With r²SCAN+rVV10, we obtain for HgZn2Se3 (space group Cc) (at 300 K) an a-axis lattice thermal conductivity of 1.5 W/(m·K), a phonon thermal conductivity along b of 1.2 W/(m·K) and a κ_L,c of 1.7 W/(m·K).
With r²SCAN+rVV10, we obtain for In2Se3TeZn (space group P1, no. 1) (at 300 kelvin) a phonon thermal conductivity (κ_ph) of 4.7 W/(m·K), a k_L (no isotope scattering) of 4.7 W/(m·K), a κ_lat (grain size 100 nm) of 2.6 W/(m·K), a lattice thermal diffusivity of 3.3 mm²/s, a constant-volume volumetric heat capacity ρc_v of 1.40 MJ/(m³ K) and a heat-capacity-weighted anharmonic phonon linewidth as a percentage of frequency of 0.98.
Calculations on FePO4·H2O (space group C2/c, no. 15) (at 300 kelvin) with r²SCAN+U yield an a-axis lattice thermal conductivity of 6.5 W/(m·K), a phonon thermal conductivity along b of 6.3 W/(m·K) and a κ_L,c of 5.6 W/(m·K).
With r2SCAN, we obtain for Al3CrS6 (space group R3) (at 600 K) an a-axis lattice thermal conductivity of 3.9 W/(m·K), a phonon thermal conductivity along b of 3.9 W/(m·K) and a κ_L,c of 2.7 W/(m·K).
Calculations on Sr2SmSbO6 (space group P21/c) (at 600 K) with r2SCAN yield an a-axis lattice thermal conductivity of 1.7 W/(m·K), a phonon thermal conductivity along b of 1.6 W/(m·K) and a κ_L,c of 1.6 W/(m·K).
Calculations on AgPN2 (space group I-42d) (at 300 K) with r2SCAN yield a phonon thermal conductivity (κ_ph) of 16 W/(m·K), a k_L (no isotope scattering) of 16 W/(m·K), a κ_lat (grain size 100 nm) of 8.0 W/(m·K), a lattice thermal diffusivity of 6.2 mm²/s, a constant-volume volumetric heat capacity ρc_v of 2.49 MJ/(m³ K) and a heat-capacity-weighted anharmonic phonon linewidth as a percentage of frequency of 1.5.
With r2SCAN, we obtain for HgNa2O2 (space group I4/mmm, no. 139) (at 600 kelvin) a phonon thermal conductivity (κ_ph) of 2.8 W/(m·K), a k_L (no isotope scattering) of 2.8 W/(m·K), a κ_lat (grain size 100 nm) of 2.3 W/(m·K), a lattice thermal diffusivity of 1.1 mm²/s, a constant-volume volumetric heat capacity ρc_v of 2.61 MJ/(m³ K) and a heat-capacity-weighted anharmonic phonon linewidth as a percentage of frequency of 7.5.
Calculations on Al3NO3 (space group R-3m, no. 166) (at 600 kelvin) with r2SCAN yield a phonon thermal conductivity (κ_ph) of 18 W/(m·K), a k_L (no isotope scattering) of 18 W/(m·K), a κ_lat (grain size 100 nm) of 12 W/(m·K), a lattice thermal diffusivity of 4.5 mm²/s, a constant-volume volumetric heat capacity ρc_v of 4.01 MJ/(m³ K) and a heat-capacity-weighted anharmonic phonon linewidth as a percentage of frequency of 1.6.
With r2SCAN, we obtain for DyO8RbS2 (space group Pnna, no. 52) (at 600 kelvin) a phonon thermal conductivity (κ_ph) of 1.1 W/(m·K), a k_L (no isotope scattering) of 1.1 W/(m·K), a κ_lat (grain size 100 nm) of 0.99 W/(m·K), a lattice thermal diffusivity of 0.41 mm²/s, a constant-volume volumetric heat capacity ρc_v of 2.60 MJ/(m³ K) and a heat-capacity-weighted anharmonic phonon linewidth as a percentage of frequency of 4.9.
With r²SCAN+U, we obtain for Zn2CrV3O8 (space group R-3) (at 600 K) an a-axis lattice thermal conductivity of 11 W/(m·K), a phonon thermal conductivity along b of 11 W/(m·K) and a κ_L,c of 11 W/(m·K).
With r²SCAN+U, we obtain for CaMnGeO4 (space group Pnma) (at 300 K) an a-axis lattice thermal conductivity of 3.9 W/(m·K), a phonon thermal conductivity along b of 5.8 W/(m·K) and a κ_L,c of 6.3 W/(m·K).
With r2SCAN, we obtain for Ca2GaO6Pt (space group P21/c, no. 14) (at 600 kelvin) (remark: metallic, and in good metals electrons carry most of the heat; the lattice part leaves out scattering by electrons, so may be too high) a phonon thermal conductivity (κ_ph) of 3.2 W/(m·K), a k_L (no isotope scattering) of 3.2 W/(m·K), a κ_lat (grain size 100 nm) of 2.7 W/(m·K), a lattice thermal diffusivity of 0.93 mm²/s, a constant-volume volumetric heat capacity ρc_v of 3.46 MJ/(m³ K) and a heat-capacity-weighted anharmonic phonon linewidth as a percentage of frequency of 4.6.
Calculations on HfO6TaV (space group P42nm, no. 102) (at 300 kelvin) with r²SCAN+U yield an a-axis lattice thermal conductivity of 9.4 W/(m·K), a phonon thermal conductivity along b of 9.4 W/(m·K) and a κ_L,c of 8.1 W/(m·K).
Calculations on Sn4SeS5 (space group C2/m) (at 300 K) with r²SCAN+rVV10 (remark: metallic, and in good metals electrons carry most of the heat; the lattice part leaves out scattering by electrons, so may be too high) yield an a-axis lattice thermal conductivity of 1.0 W/(m·K), a phonon thermal conductivity along b of 2.3 W/(m·K) and a κ_L,c of 0.63 W/(m·K).
With r2SCAN, we obtain for BiGaNi2Zr2 (space group I-42d, no. 122) (at 300 kelvin) a phonon thermal conductivity (κ_ph) of 8.3 W/(m·K), a k_L (no isotope scattering) of 8.4 W/(m·K), a κ_lat (grain size 100 nm) of 5.0 W/(m·K), a lattice thermal diffusivity of 3.9 mm²/s, a constant-volume volumetric heat capacity ρc_v of 2.10 MJ/(m³ K) and a heat-capacity-weighted anharmonic phonon linewidth as a percentage of frequency of 0.59.
Calculations on BaB2C2 (space group I4/mcm) (at 600 K) with r2SCAN yield an a-axis lattice thermal conductivity of 22 W/(m·K), a phonon thermal conductivity along b of 22 W/(m·K) and a κ_L,c of 6.8 W/(m·K).
With r2SCAN, we obtain for CsPbPO4 (space group Pnma) (at 300 K) an a-axis lattice thermal conductivity of 0.67 W/(m·K), a phonon thermal conductivity along b of 1.1 W/(m·K) and a κ_L,c of 0.54 W/(m·K).
With r2SCAN, we obtain for t-CPPD (Ca2P2O7·2H2O) (at 300 kelvin) a phonon thermal conductivity (κ_ph) of 2.2 W/(m·K), a k_L (no isotope scattering) of 2.2 W/(m·K), a κ_lat (grain size 100 nm) of 1.9 W/(m·K), a lattice thermal diffusivity of 0.99 mm²/s and a constant-volume volumetric heat capacity ρc_v of 2.20 MJ/(m³ K).
Calculations on InMgMnO4 (space group P4122, no. 91) (at 600 kelvin) with r²SCAN+U yield a phonon thermal conductivity (κ_ph) of 6.9 W/(m·K), a k_L (no isotope scattering) of 6.9 W/(m·K), a κ_lat (grain size 100 nm) of 4.7 W/(m·K), a lattice thermal diffusivity of 2.1 mm²/s, a constant-volume volumetric heat capacity ρc_v of 3.32 MJ/(m³ K) and a heat-capacity-weighted anharmonic phonon linewidth as a percentage of frequency of 3.5.
With r²SCAN+U, we obtain for FeO24P6Ti4 (space group P-1, no. 2) (at 600 kelvin) an a-axis lattice thermal conductivity of 1.6 W/(m·K), a phonon thermal conductivity along b of 1.6 W/(m·K) and a κ_L,c of 1.5 W/(m·K).
With r²SCAN+rVV10, we obtain for InAl2As3 (space group Cc) (at 600 K) an a-axis lattice thermal conductivity of 9.6 W/(m·K), a phonon thermal conductivity along b of 8.1 W/(m·K) and a κ_L,c of 8.9 W/(m·K).
Calculations on AsCrO6Sr (space group P312, no. 149) (at 300 kelvin) with r²SCAN+U yield a phonon thermal conductivity (κ_ph) of 4.7 W/(m·K), a k_L (no isotope scattering) of 4.7 W/(m·K), a κ_lat (grain size 100 nm) of 3.6 W/(m·K), a lattice thermal diffusivity of 1.9 mm²/s, a constant-volume volumetric heat capacity ρc_v of 2.40 MJ/(m³ K) and a heat-capacity-weighted anharmonic phonon linewidth as a percentage of frequency of 3.0.
Calculations on ordered Sr0.5Ca0.5Se (space group R-3m, no. 166) (at 600 kelvin) with r²SCAN+rVV10 yield a phonon thermal conductivity (κ_ph) of 4.4 W/(m·K), a k_L (no isotope scattering) of 4.5 W/(m·K), a κ_lat (grain size 100 nm) of 3.6 W/(m·K), a lattice thermal diffusivity of 3.0 mm²/s, a constant-volume volumetric heat capacity ρc_v of 1.46 MJ/(m³ K) and a heat-capacity-weighted anharmonic phonon linewidth as a percentage of frequency of 2.1.
Calculations on As2CaSrZn (space group Cmc21, no. 36) (at 600 kelvin) with r²SCAN+rVV10 yield an a-axis lattice thermal conductivity of 1.8 W/(m·K), a phonon thermal conductivity along b of 1.1 W/(m·K) and a κ_L,c of 1.2 W/(m·K).
With r2SCAN, we obtain for rock-salt FNa (space group Fm-3m, no. 225) (at 300 kelvin) a phonon thermal conductivity (κ_ph) of 19 W/(m·K), a k_L (no isotope scattering) of 19 W/(m·K), a κ_lat (grain size 100 nm) of 15 W/(m·K), a lattice thermal diffusivity of 6.3 mm²/s, a constant-volume volumetric heat capacity ρc_v of 3.06 MJ/(m³ K) and a heat-capacity-weighted anharmonic phonon linewidth as a percentage of frequency of 2.2. Experiment gives FNa (Fm-3m) a thermal conductivity of 10.5 W/(m K) (273 K, sample pressed at 8000 atm).
With r2SCAN, we obtain for La2O5Sr2 (space group Cmce, no. 64) (at 300 kelvin) an a-axis lattice thermal conductivity of 2.3 W/(m·K), a phonon thermal conductivity along b of 1.9 W/(m·K) and a κ_L,c of 2.3 W/(m·K).
Calculations on HoSF (space group P4/nmm) (at 600 K) with r2SCAN yield a phonon thermal conductivity (κ_ph) of 2.5 W/(m·K), a k_L (no isotope scattering) of 2.5 W/(m·K), a κ_lat (grain size 100 nm) of 2.1 W/(m·K), a lattice thermal diffusivity of 0.98 mm²/s, a constant-volume volumetric heat capacity ρc_v of 2.55 MJ/(m³ K) and a heat-capacity-weighted anharmonic phonon linewidth as a percentage of frequency of 5.6.
Calculations on AsPSiZn (space group I212121, no. 24) (at 300 kelvin) with r2SCAN yield a phonon thermal conductivity (κ_ph) of 20 W/(m·K), a k_L (no isotope scattering) of 21 W/(m·K), a κ_lat (grain size 100 nm) of 6.2 W/(m·K), a lattice thermal diffusivity of 11 mm²/s, a constant-volume volumetric heat capacity ρc_v of 1.79 MJ/(m³ K) and a heat-capacity-weighted anharmonic phonon linewidth as a percentage of frequency of 0.71.
Calculations on NbSe2Cl2 (space group P-1) (at 300 K) with r²SCAN+rVV10 yield an a-axis lattice thermal conductivity of 5.0 W/(m·K), a phonon thermal conductivity along b of 7.2 W/(m·K) and a κ_L,c of 2.0 W/(m·K).
With r²SCAN+U, we obtain for CaNi2O6Te (space group R3, no. 146) (at 300 kelvin) a phonon thermal conductivity (κ_ph) of 7.5 W/(m·K), a k_L (no isotope scattering) of 7.5 W/(m·K), a κ_lat (grain size 100 nm) of 4.5 W/(m·K), a lattice thermal diffusivity of 2.7 mm²/s, a constant-volume volumetric heat capacity ρc_v of 2.75 MJ/(m³ K) and a heat-capacity-weighted anharmonic phonon linewidth as a percentage of frequency of 1.7.
With r²SCAN+rVV10, we obtain for AlCa3Sb3 (space group Pnma, no. 62) (at 600 kelvin) a phonon thermal conductivity (κ_ph) of 1.0 W/(m·K), a k_L (no isotope scattering) of 1.0 W/(m·K), a κ_lat (grain size 100 nm) of 0.86 W/(m·K), a lattice thermal diffusivity of 0.72 mm²/s, a constant-volume volumetric heat capacity ρc_v of 1.40 MJ/(m³ K) and a heat-capacity-weighted anharmonic phonon linewidth as a percentage of frequency of 3.7.
Calculations on O12Pr3Sb5 (space group I-43m, no. 217) (at 300 kelvin) with r2SCAN yield a phonon thermal conductivity (κ_ph) of 1.6 W/(m·K), a k_L (no isotope scattering) of 1.6 W/(m·K), a κ_lat (grain size 100 nm) of 1.2 W/(m·K), a lattice thermal diffusivity of 0.79 mm²/s, a constant-volume volumetric heat capacity ρc_v of 1.98 MJ/(m³ K) and a heat-capacity-weighted anharmonic phonon linewidth as a percentage of frequency of 5.2.